Calculated properties

Zr<sub>4</sub>CoNi [I422], neutral Ni vacancy, 24-atom cell, from the pure elements / r²SCAN+rVV10 / formation enthalpy 2.13 eV
TiCu<sub>2</sub>P [I4<sub>1</sub>/amd] / r²SCAN / compression modulus 168 GPa
cubic NdPt<sub>2</sub>(110)/tetragonal Ca<sub>4</sub>As<sub>2</sub>O(001) stack / r²SCAN+rVV10 (remark: this method failed a lab check: work of separation) / W<sub>sep</sub> 1.75 J m-2
Ag<sub>4</sub>HgGe<sub>2</sub>S<sub>7</sub> [Cc] / r²SCAN / elastic constant C<sub>46</sub> 0.3 GPa
Cu<sub>2</sub>SiO<sub>3</sub> [Cmcm] / r²SCAN / volume per atom 14.0 Å^3/atom
Sn<sub>4</sub>P<sub>3</sub> [R-3m], (0001) facet, Sn-terminated, with P beneath / r²SCAN / specific surface energy 0.33 J m-2
CuCoAlO4 [P4122] / r²SCAN+U / shear modulus G 83.9 GPa / modulus of elasticity in tension 220 GPa / Poisson's ratio 0.31 / ρ<sub>calc</sub> 5.17 g cm⁻³ / bulk modulus −V(∂P/∂V) 198 GPa / universal anisotropy index A^U 0.62
Ca<sub>2</sub>Au<sub>3</sub>AlGe<sub>4</sub> [P-4m2] / r²SCAN / DOS at the Fermi level 0.23 per eV per atom
KH2PO4 [Fdd2] / r²SCAN / refractive index for light polarized along the a axis 1.517 / n<sub>b</sub> 1.503 / n<sub>c</sub> 1.472; vs measured: KH2PO4 (I-42d): refractive index 1.467 (single crystal, along c, typical value); KH2PO4 (KDP, I-42d): refractive index 1.5074 (single crystal, at 633 nm, in the basal plane)
ZrGeF6 [Cmme] / r²SCAN+rVV10 / ΔE<sub>f</sub> -3.35 eV atom⁻¹
Ca<sub>3</sub>Cu<sub>2</sub>Zn<sub>2</sub>Si<sub>4</sub> [Immm] / r²SCAN / ΔE<sub>f</sub> -0.45 eV atom⁻¹
RbTl<sub>2</sub>F<sub>3</sub> [Pmc2<sub>1</sub>] / r²SCAN+rVV10 / theoretical direct band gap 2.90 eV / theoretical band-gap energy (incl. SOC) 2.60 eV
Ni<sub>5</sub>Sn [C2/m] / LDA / DOS within ~0.2 eV of E<sub>F</sub> 1.252 states/eV per atom
Li<sub>2</sub>Ti<sub>4</sub>O<sub>9</sub> [P-3c1] / HSE / theoretical VBM–CBM gap 4.62 eV
Y<sub>2</sub>W<sub>2</sub>C<sub>3</sub> [C2/m] / r²SCAN / CIELAB lightness 71 / CIE a* 3 / color parameter b* 4 / CIELAB chroma 5
NiRh<sub>2</sub>Ir<sub>8</sub> [C2/m] / r²SCAN / mean Bader charge on nickel atoms 0.35 e / mean Bader charge on rhodium atoms 0.11 e / mean Bader charge on iridium atoms -0.07 e